Calculated properties

Cr₂Sn intermetallic [I4/mmm, #139] | HSE06 | volume of the conventional unit cell 83.97 Å³ | number of formula units Z 2
BaSrPdAg intermetallic [Amm2, #38] | r²SCAN | volume of the conventional unit cell (8 atoms) 250.4 Å³
NiTiO3 [R32] | PBEsol (remark: not the ground state) | volume of the conventional unit cell (hexagonal axes, 60 atoms) 587.5 Å³
Ba(IO3)2 [C2/c] | PBE | volume of the conventional unit cell 711.4 Å³ | number of formula units Z 4
Hf₂SiGeO₈ [Fmm2, #42] | PBEsol | volume of the conventional unit cell 1181 Å³ | number of formula units Z 4
LaNbO4 [I41/a] | LDA | volume of the conventional unit cell 321.4 Å³ | number of formula units Z 4 | volume per atom 13.39 Å³
sodium silver zinc bromide NaAgZn₂Br₆ [C2/c, #15] | r²SCAN+rVV10 | volume of the conventional unit cell (40 atoms) 1108 Å³ | volume per atom 27.71 Å³
spinel Yb₂CdS₄ | PBE0 | volume of the conventional unit cell (Z = 8) 1375 Å³
Ti₂CuSn intermetallic [P4/mmm, #123] | LDA | volume of the conventional unit cell (4 atoms) 61.91 Å³
Cs4Er2InGaBr12 [P-1] | r²SCAN+rVV10 | volume of the conventional unit cell (20 atoms) 754.6 Å³ | volume per atom 37.73 Å³
niobium titanium oxide NbTi₃O₈ [P6₃mc, #186] | MACE-MPA-0 (machine-learned potential) | volume of the conventional unit cell 294.6 Å³ | number of atoms in the cell 24 | volume per atom 12.28 Å³
perovskite NdRhO₃ | r²SCAN | volume of the conventional unit cell 243.6 Å³ | number of atoms in the cell 20
La₂PdCu intermetallic [P4/mmm, #123] | PBEsol | volume of the conventional unit cell (Z = 1) 93.35 Å³ | volume per atom 23.34 Å³
titanium selenide Ti₅Se₄ [I4/m, #87] | SevenNet-0 (machine-learned potential) | volume of the conventional unit cell (Z = 2) 335.9 Å³ | volume per atom 18.66 Å³
SnSiGe₂ [I4̄2d, #122] | r²SCAN | volume of the conventional unit cell 394.3 Å³ | number of formula units Z 4 | volume per atom 24.64 Å³
HgBiAs [C2/m] | r²SCAN+rVV10 | volume of the conventional unit cell (12 atoms) 317.2 Å³